Simulation summary

Compound & Symmetry & System & Theory & Remark & Result \\
\hline
trigonal RhRu2 & P-3m1 & neutral antisite ruthenium on the rhodium sublattice, 54-atom cell & DFT-r2SCAN & - & mean outward relaxation of the nearest neighbours around the defect -0.015 angstrom; largest host-atom relaxation distance 0.017 angstrom \\
rhombohedral SnIn3Ag8 & R3m & - & HSEsol & - & average volume per atom 19.5 Å³/atom \\
LaZn9Al2 & I41/amd & - & DFT-r2SCAN & - & ε_1 at 633 nm -15; imaginary part of the dielectric function at 633 nm 35 \\
orthorhombic VCaSb2O8 & Cmmm & - & r2SCAN+U & - & distance to the convex hull 122 meV atom⁻¹; theoretical density 5.40 g cm⁻³; formation energy E_f calculated with spin–orbit coupling (SOC) -2.119 eV/atom \\
triclinic W2TiMnLi4O12 & P1 & - & r2SCAN+U & - & electron effective mass at 14° from the b axis 0.66 mₑ; electron m* at 14° relative to the a axis 0.90 mₑ; electron effective mass perpendicular to the ab plane 9.0 mₑ \\
orthorhombic CoTl2LiF6 & Immm & - & r2SCAN+U & - & m_e* 29.00 mₑ \\
guanajuatite (Bi2Se3) & - & -0.75% uniaxial strain along [010] & GFN1-xTB (tight binding) & doubtful: it relaxed to a cell whose proportions differ from the given one's by over 8% & strain energy 0.286 meV atom⁻¹; uniaxial stress (+ tensile, − compressive) -0.485 GPa \\
monoclinic UAcSr2S6 & P21/c & - & r2SCAN+rVV10 & - & distance to the convex hull 59 meV atom⁻¹; cohesive energy per atom 5.37 eV/atom; theoretical density 4.99 g cm⁻³; formation energy E_f calculated with spin–orbit coupling (SOC) -2.164 eV/atom \\